Calculated properties

Compound & Functional & Remark & Result \\
\hline
a-P$_{0.5}$Y$_{0.5}$O$_{1.45}$N$_{0.36}$ deposited on 4H-SiC & r2SCAN with hybrid band edges & a learned potential made the glass & VBO (4H-SiC relative to P$_{0.5}$Y$_{0.5}$O$_{1.45}$N$_{0.36}$) 1.06 eV \\
a-ZrO$_2$–crystalline Mo$_3$Ru interface, with 4.5 interfacial O atoms per nm² & r2SCAN with HSE06 band edges & a learned potential made the glass; doubtful & p-type Schottky barrier height 3.407 eV \\
1L PbI$_2$/ZrC(100) interface & r2SCAN+rVV10 with HSE06 band edges & this method failed a lab check: a barrier's change between two contacts, against spectra & p-type Schottky barrier height 2.92 eV \\
Y3Ir on amorphous HfO2 & r2SCAN with HSE06 band edges & a learned potential made the glass; doubtful & p-type Schottky barrier height 4.583 eV \\
film of hexagonal Tb(0001) on rhombohedral Bi$_2$Se$_3$(0001) & r2SCAN+rVV10 with HSE06 band edges & this method failed a lab check: a barrier's change between two metals on one substrate; 4f levels left out & p-type Schottky barrier height 1.03 eV \\
amorphous Zr0.8Al0.2O1.9 on GaN & r2SCAN with hybrid band edges & a learned potential made the glass & VBO (GaN relative to Zr$_{0.8}$Al$_{0.2}$O$_{1.9}$) 0.987 eV \\
La3Ir on amorphous SiO2 & r2SCAN with HSE06 band edges & a learned potential made the glass; doubtful & p-type Schottky barrier height 6.30 eV \\
a-Nb$_{0.7}$Zr$_{0.3}$O$_{2.01}$N$_{0.22}$ deposited on GaN & r2SCAN with hybrid band edges & a learned potential made the glass & VBO (GaN relative to Nb$_{0.7}$Zr$_{0.3}$O$_{2.01}$N$_{0.22}$) 0.764 eV \\
monolayer PbI2 on graphite & r2SCAN+rVV10 with HSE06 band edges & this method failed a lab check: a barrier's change between two contacts, against spectra & p-type Schottky barrier height 2.373 eV \\
a-HfO$_2$–Sn$_3$Ba interface & r2SCAN with HSE06 band edges & a learned potential made the glass; doubtful & p-type Schottky barrier height 4.43 eV \\
a-Al$_2$O$_3$–crystalline Zr$_3$Ag interface & r2SCAN with HSE06 band edges & a learned potential made the glass; doubtful & p-type Schottky barrier height 4.786 eV \\
1L BiOBr/TaN(100) interface & r2SCAN+rVV10 with HSE06 band edges & this method failed a lab check: a barrier's change between two contacts, against spectra & p-type Schottky barrier height 3.90 eV \\